With HSE06, we obtain for CsBiCl₄ in C2/c a computed energy band gap of 4.56 eV.
With r²SCAN+rVV10, we obtain for Pnma YF3(111) on F-43m ThNiSn(110) a work of separation W_sep of 1.17 J/m2, a minimum interfacial distance of 2.39 angstrom and an interfacial dipole shift of -0.57 eV.
With HSE06, we obtain for Ge2Si5C in Cmm2 (remark: doubtful: it includes the strain energy of another functional's geometry) an E_f of 0.25 eV atom⁻¹.
With r2SCAN, we obtain for CuMnCr₄Se₈ in F4̄3m a Cu-projected mean phonon frequency of 129 cm⁻¹, a Mn-projected mean phonon frequency of 180 cm⁻¹, a Cr-projected mean phonon frequency of 212 cm⁻¹ and a Se-projected mean phonon frequency of 155 cm⁻¹.
Calculations on CoIrGaAl in P4mm with r2SCAN yield a CIELAB lightness of 73, a CIELAB a* of 0.00, a CIE b* of 4 and a C* value in CIELAB color space of 4.
With r²SCAN+rVV10, we obtain for KCl₅ in Cm an E_hull of 36 meV per atom, a cohesion energy of 2.13 eV atom⁻¹ and a density of 2.05 g/cm3.
With r²SCAN+D3(BJ), we obtain for Hf₄ZrS₆Se₄ in P3m1 an E_f of -1.76 eV atom⁻¹.
With LDA, we obtain for Pb₅SSe₃Te in I4mm (-2.25% uniaxial strain along [001]) an atomic volume of 27.7 A^3/atom.
Calculations on Sr2Mg15Al2 in R-3m with r2SCAN yield a mean net atomic charge of Sr from Bader analysis of 1.28 e, a mean net atomic charge of Mg from Bader analysis of 0.84 e and a mean net atomic charge of Al from Bader analysis of -1.66 e.
With r2SCAN, we obtain for Al₂(SeO₄)₃ in R3̄ an atomic volume of 13.1 A^3/atom.
With HSE06, we obtain for RbTlIn2Cl4 in P2/m a VRH shear modulus G of 6.44 GPa, a Hill Young's modulus EH of 17.22 GPa, a highest Gamma-point phonon wavenumber of the calculated cell of 143.1 cm⁻¹, a VRH Poisson's ratio of 0.338, a longitudinal sound speed in the polycrystalline material of 2.582 km/s and a polycrystalline transverse sound velocity of 1.277 km/s.
Calculations on V₄Ni in C2/m (-1.5% biaxial strain in the (001) plane) with r2SCAN (remark: without LO-TO splitting) yield a highest optical phonon frequency at Γ of 301 cm⁻¹.
Calculations on LaRh₂Ge₂ in P4/nmm with r2SCAN yield an atomic volume of 18.6 A^3/atom.
Calculations on Na₂In₂TeS₃ in C2 with r²SCAN+rVV10 yield an E_hull of 64 meV per atom, a cohesion energy of 3.37 eV atom⁻¹, a density of 3.70 g/cm3 and a DFT+SOC formation energy of -0.958 eV atom⁻¹.
Calculations on SO₃ in P2₁/c (at 300 K) with r²SCAN+rVV10 yield a heat capacity at constant volume (Cv) of 2.02 MJ/(m³ K).
Calculations on GdTa₇O₁₉ in P6̄c2 with r2SCAN yield a heat capacity per unit mass at 300 K of 0.295 J/(g K).